Computed values

crystal	space group	system	method	remark	result
Ag3 La4 Pt1	#123	-	r2SCAN	-	colour CIELAB (L*) 76; colour CIELAB (a*) -9; colour CIELAB (b*) 6; colour CIELAB (C*) 11
P4/mmm FePt(001) on Fm-3m PbSe(100)	-	-	r2SCAN+rVV10	this method failed a lab check: work of separation	work of separation 1.98 J/m²
In2 O2 Te1	#139	-	HSE12	-	volume 17.4 Å³ per atom
Bi on In2AsP(110)	-	-	r2SCAN with HSE06 band edges	this method failed a lab check: a barrier's change between two contacts on one III–V crystal; this method failed a lab check: a barrier's change between two nitrides or other such compounds on Si or Ge	electron barrier 0.06 eV; hole barrier 0.69 eV
Fe2 La2 S5(100) surface	#36	Fe2 La2 S5 termination above Fe2 La2 S5	r2SCAN	-	surface energy 0.95 J/m²
Se8 Sn2 Ta1 Ti1	#12	-	OFR2	doubtful: it includes the strain energy of another functional's geometry	formation energy -0.68 eV per atom
In1 Pd14 Sb1	#123	-	r2SCAN	-	states at Fermi level with spin-orbit coupling 0.88 per eV per atom
rhombohedral yttrium oxide fluoride	-	vacancy on the fluorine sublattice	HSE06	further charges may be stable	emission width at 300 K (hole capture at charge 0) 0.75 eV
SrY2O4	Pnma	N on O's site, site 4c at 0.29 0.25 0.82, in the growth that favours it most	r2SCAN with HSE06 band edges	further charges may be stable	formation energy with Fermi level in mid gap 1.42 eV
Sc2MnCo3	P63/mmc	-	r2SCAN	-	interband ε2 (0.5 eV) 54; interband ε2 (0.75 eV) 66; interband ε2 (1 eV) 51; interband ε2 (1.25 eV) 36; interband ε2 (1.5 eV) 31; interband ε2 (2 eV) 22
Al3 B4 O12 Sm1	#155	-	r2SCAN+rVV10	-	formation energy -3.13 eV per atom
Au1 Ir2	#227	-	PBEsol	-	volume 16.1 Å³ per atom
C6H10Cl4N4Pt	#2	-	r2SCAN+rVV10	doubtful	hole mass (harmonic mean over directions) 4.431 m_e
Al3 B1 N2 P2	#115	at p = 4 GPa	r2SCAN	-	volume 12.5 Å³ per atom
C36H30Cl6Te3	#148	-	r2SCAN+rVV10	-	nearest neighbours (C–H) 1.08 Å; nearest neighbours (C–C) 1.39 Å; nearest neighbours (C–Te) 2.12 Å; nearest neighbours (Te–Cl) 2.57 Å
Cs1 F6 Ge2 Na1	#6	-	LDA	-	formation energy -2.53 eV per atom